Within r²SCAN, Y3CuIn5 (P-62m, #189) (remark: metallic, and in good metals electrons carry most of the heat) is found to have a Pugh's ratio B/G of 2.00, a longitudinal sound velocity of 4.08 km/s, a shear wave velocity of 2.23 km/s, a v_m of 2.49 km/s, a Debye characteristic temperature of 257 K and a minimum lattice thermal conductivity of 0.57 W/m-K.

Within r²SCAN, Hf6SnSb (Pm-3, #200) (remark: metallic, and in good metals electrons carry most of the heat) is found to have a Pugh's ratio B/G of 3.16, a longitudinal sound velocity of 3.63 km/s, a shear wave velocity of 1.71 km/s, a v_m of 1.93 km/s, a Debye characteristic temperature of 206 K and a minimum lattice thermal conductivity of 0.51 W/m-K.

Within r²SCAN+U+rVV10, Co5MnO12 (C2/m, #12) is found to have a Pugh's ratio B/G of 1.73, a longitudinal sound velocity of 5.30 km/s, a shear wave velocity of 3.03 km/s, a v_m of 3.36 km/s, a Debye characteristic temperature of 465 K and a minimum lattice thermal conductivity of 1.4 W/m-K.

Within r²SCAN, Ag2ScInO4 (P-3m1, #164) is found to have a Pugh's ratio B/G of 3.74, a longitudinal sound velocity of 5.29 km/s, a shear wave velocity of 2.35 km/s, a v_m of 2.65 km/s, a Debye characteristic temperature of 325 K and a minimum lattice thermal conductivity of 0.94 W/m-K.

Y2MnSi2 (C2/m, #12) was studied in r²SCAN (remark: metallic, and in good metals electrons carry most of the heat), where its Pugh's ratio B/G equals 1.24, its longitudinal sound velocity equals 6.18 km/s, its shear wave velocity equals 3.85 km/s, its v_m equals 4.24 km/s, its Debye characteristic temperature equals 464 K and its minimum lattice thermal conductivity equals 1.0 W/m-K.

KHCO2 (Cmcm, #63) was studied in r²SCAN, where its Pugh's ratio B/G equals 2.09, its longitudinal sound velocity equals 4.32 km/s, its shear wave velocity equals 2.34 km/s, its v_m equals 2.61 km/s, its Debye characteristic temperature equals 324 K and its minimum lattice thermal conductivity equals 0.87 W/m-K.

Ba2Gd2Co4O11 (P2/m, #10) was studied in r²SCAN+U (remark: metallic, and in good metals electrons carry most of the heat), where its Pugh's ratio B/G equals 1.97, its longitudinal sound velocity equals 5.90 km/s, its shear wave velocity equals 3.24 km/s, its v_m equals 3.61 km/s, its Debye characteristic temperature equals 467 K and its minimum lattice thermal conductivity equals 1.3 W/m-K.

Within r²SCAN+rVV10, La5Sb4As (I4/mmm, #139) (remark: metallic, and in good metals electrons carry most of the heat) is found to have a Pugh's ratio B/G of 1.69, a longitudinal sound velocity of 4.14 km/s, a shear wave velocity of 2.38 km/s, a v_m of 2.64 km/s, a Debye characteristic temperature of 244 K and a minimum lattice thermal conductivity of 0.47 W/m-K.

Within r²SCAN, Sc2AlF9 (P-3m1, #164) is found to have a Pugh's ratio B/G of 2.11, a longitudinal sound velocity of 8.08 km/s, a shear wave velocity of 4.35 km/s, a v_m of 4.86 km/s, a Debye characteristic temperature of 591 K and a minimum lattice thermal conductivity of 1.6 W/m-K.

Within r²SCAN, Li4AlSbO6 (C2, #5) is found to have a Pugh's ratio B/G of 1.47, a longitudinal sound velocity of 7.16 km/s, a shear wave velocity of 4.28 km/s, a v_m of 4.73 km/s, a Debye characteristic temperature of 681 K and a minimum lattice thermal conductivity of 2.0 W/m-K.

sulvanite Cu3NbS4 (P-43m, #215) was studied in r²SCAN, where its Pugh's ratio B/G equals 1.56, its longitudinal sound velocity equals 4.39 km/s, its shear wave velocity equals 2.58 km/s, its v_m equals 2.86 km/s, its Debye characteristic temperature equals 310 K and its minimum lattice thermal conductivity equals 0.71 W/m-K.

LiMo2O5(AsO4) (Pmmn, #59) was studied in r²SCAN, where its Pugh's ratio B/G equals 2.51, its longitudinal sound velocity equals 4.87 km/s, its shear wave velocity equals 2.48 km/s, its v_m equals 2.78 km/s, its Debye characteristic temperature equals 343 K and its minimum lattice thermal conductivity equals 0.93 W/m-K.